First-principles data

According to GGA-PBEsol, NaTlSeS2 (Cc) has a formation energy per atom of -0.41 eV atom⁻¹. According to r2SCAN+rVV10, CrP4 (C2/c) has a formation energy per atom of -0.33 eV atom⁻¹. At the r2SCAN+U level, GdNi3O6 (C2/m) shows a formation energy per atom of -1.63 eV atom⁻¹. At the r²SCAN level, Zr4RhN2 (Cmcm) shows a formation energy per atom of -1.40 eV atom⁻¹.